Calculated properties

r2SCAN+rVV10 run on Gd4Po3S4 (#12) finished: electric field gradient Vzz at Gd = 6.84 ×10²¹ V/m², electric field gradient asymmetry η at the gadolinium nucleus = 0.58, magnitude of the Gd quadrupole coupling constant = 210 MHz, maximum gadolinium nuclear quadrupole resonance (NQR) frequency = 111 MHz
r2SCAN+rVV10 with HSE06 band edges run on tetragonal Ba2SnO4(001)/6H SiC(10-10) heterostructure finished: hole barrier from Ba2SnO4 into SiC = -2.06 eV, electron barrier from SiC into Ba2SnO4 = -0.55 eV
HSE06 with spin–orbit coupling run on Al(TeO3)F (P21/c), electrons finished: S at carrier concentration 1e+18 cm⁻³ and T = 300 K = -650 uV/K, S at carrier concentration 1e+19 cm⁻³ and T = 300 K = -453 uV/K, S at carrier concentration 1e+20 cm⁻³ and T = 300 K = -261 uV/K, S at carrier concentration 1e+21 cm⁻³ and T = 300 K = -109 uV/K
RPA@r2SCAN run on CoAl2 (Fm-3m) finished: formation enthalpy = -0.2 eV atom⁻¹
r2SCAN+rVV10 run on AgAu2GeSe4 (I222) finished: average volume per atom = 24 Å³ per atom
r2SCAN run on AuYLa (#38) finished: elastic stiffness C11 = 74.5 GPa, elastic stiffness C12 = 41.7 GPa, elastic stiffness C13 = 36.3 GPa, elastic stiffness C22 = 81.9 GPa, elastic stiffness C23 = 54.1 GPa, elastic stiffness C33 = 87.5 GPa
r2SCAN+rVV10 run on CsPbRhCl6 (P312) finished: E above hull = 97 meV/atom, cohesive energy of the solid = 3.32 eV atom⁻¹, ρ_calc = 3.58 g cm⁻³, E_form (SOC) = -1.336 eV atom⁻¹
r2SCAN run on (11-20) Fe8TaZr3 surface (#160) finished: surface energy per unit area = 2.6 J m⁻²
r2SCAN+rVV10 run on LaHBr2 (P63/mmc), at 600 K finished: v_median of heat carriers along the axis of smallest κ = 1.2 km/s, median phonon scattering time for heat-carrying modes in the direction of poorest heat conduction = 19 ps
r2SCAN run on Pt3Pd12Ir (#123), iridium-193 Mössbauer spectra finished: δ(Ir) relative to metallic Ir = 0.02 mm/s
HSE06 with spin–orbit coupling run on rubidium arsenide (#194), p-type transport finished: peak relaxation-time-normalized power factor at 300 K = 16 ×10¹⁰ W/(m K² s), peak relaxation-time-normalized power factor at 600 K = 19 ×10¹⁰ W/(m K² s), peak relaxation-time-normalized power factor at 900 K = 18 ×10¹⁰ W/(m K² s)
r2SCAN with spin–orbit coupling run on ZrSrN2 (#166) (remark: The undoped crystal's own electrons and holes change the coefficient by 10 μV/K or more up to 10¹⁸ per cm³ at 600 K and up to 10¹⁹ at 900 K, and the second set's often at heavier doping and lower temperature too. Those values, of which some even have their sign reversed, hang on the gap, and on giving electrons and holes the same relaxation time. r2SCAN usually makes a gap too narrow. HSE06 gives these bands a gap of 1.15 eV) finished: undoped electrical conductivity over relaxation time along the a axis at 300 K = 1.7e-05 ×10¹⁸ per Ω m s, undoped electrical conductivity over relaxation time along the a axis at 600 K = 0.020 ×10¹⁸ per Ω m s, undoped electrical conductivity over relaxation time along the a axis at 900 K = 0.28 ×10¹⁸ per Ω m s, ratio of c-axis electrical conductivity to relaxation time at 300 K without doping = 1.4e-05 ×10¹⁸ per Ω m s, ratio of c-axis electrical conductivity to relaxation time at 600 K without doping = 0.017 ×10¹⁸ per Ω m s, ratio of c-axis electrical conductivity to relaxation time at 900 K without doping = 0.25 ×10¹⁸ per Ω m s
r2SCAN+rVV10 run on Rb5SbO4Cl2 (#38) finished: magnitude of the Cl quadrupole coupling constant = 5.21 MHz, maximum chlorine nuclear quadrupole resonance (NQR) frequency = 2.65 MHz
r2SCAN run on (2 0 -3) Sc5O7 surface (#12) finished: surface energy per unit area = 1.3 J m⁻²
r2SCAN+rVV10 run on LaSbTe (#139) finished: average volume per atom = 31 Å³ per atom
r2SCAN with the coupling to phonons run on Mo5C2 (#15) finished: electronic heat capacity coefficient γel (r2SCAN functional) = 19.18 mJ/(mol K²)
r2SCAN+rVV10 run on InBr (I41/amd) finished: E above hull = 0.0 meV/atom, cohesive energy of the solid = 2.80 eV atom⁻¹, ρ_calc = 5.18 g cm⁻³; vs lab value: InBr (orthorhombic, Cmcm): density = 4.96 g/cm³
HSE06 run on C12H20Cl2N2O2Pd (#4) finished: calculated electronic band gap = 3.7 eV
r2SCAN run on Au7Ir3Zr5 (#44) finished: net magnetization = 0.0 μ_B/atom
r2SCAN run on Rh3MgSc4 (#123) finished: closest Sc–Rh contact distance = 2.79 angstrom, closest Sc–Mg contact distance = 2.90 angstrom
r2SCAN run on CaSF (#64) finished: bulk modulus K = 70 GPa
r2SCAN+rVV10 run on molybdenum diselenide (#12), at 0.5 GPa finished: lattice parameter a = 13.77 angstrom, b lattice parameter = 3.293 angstrom, lattice parameter c = 5.928 angstrom, ρ_calc = 6.763 g cm⁻³, mean distance to the closest neighbouring atom = 2.534 angstrom, shortest Se nearest-neighbour distance = 2.500 angstrom; vs lab value: MoSe2 (P63/mmc) at ambient pressure: density = 6.9 g/cm³
PBEsol run on GaAl5N4P2 (Cm), neutral P vacancy (site 2 of 2), 24-atom cell, from the pure elements finished: formation enthalpy = 2.4 eV
r2SCAN run on Co2Rh (Pnma), (210) surface finished: surface energy per unit area = 2.3 J m⁻²